Computed values

| formula | space group | theory | remark | formation enthalpy [eV per atom] | observed |
|---|---|---|---|---|---|
| Ta2V3Ge | P63/mmc, No. 194 | r2SCAN meta-GGA | - | -0.29 | - |
| Na4CuTeO6 | C2/c, No. 15 | r²SCAN+U | - | -1.64 | - |
| TiIrRhCd | F-43m, No. 216 | r²SCAN+SOC | doubtful: it includes the strain energy of another functional's geometry | -0.54 | - |
| MnSnVO6 | P2/c, No. 13 | r²SCAN+U+rVV10 | - | -2.10 | - |
| rocksalt CaS | - | PET-OMat (a learned potential that was trained on PBE), at its own relaxed structure and not DFT's | - | -2.15 | formation enthalpy -482 kJ/mol (cubic) |
| Cu3Ni2AgIn2 | R3m, No. 160 | BEEF-vdW | - | 0.08 | - |
| Ti2SbTe2 | R-3m, No. 166 | r²SCAN+rVV10 | - | -0.67 | - |
| MgAg6Zn5 | Immm, No. 71 | r2SCAN meta-GGA | - | -0.07 | - |
| PbSi3Ge4 | R3m, No. 160 | r2SCAN meta-GGA | - | 0.15 | - |
| BaSrAgAuO4 | P-1, No. 2 | OFR2 | - | -1.56 | - |
| AlAsTe3 | R3m, No. 160 | HSEsol | - | -0.24 | - |
| Lu2Ge2O7 | C2/m, No. 12 | r2SCAN meta-GGA | - | -2.81 | - |